Simulation summary

tetragonal YSi3 in #139, for T = 300 K
functional: r²SCAN
median MFP of heat-carrying phonons: 20 nm
median group speed of heat-conducting phonon modes: 3.2 km s⁻¹
median τph (heat carriers): 5.0 ps

monoclinic Ni3PdSi4 in #11, for T = 600 K
functional: r²SCAN
median MFP of heat-carrying phonons: 19 nm
median group speed of heat-conducting phonon modes: 3.6 km s⁻¹
median τph (heat carriers): 4.8 ps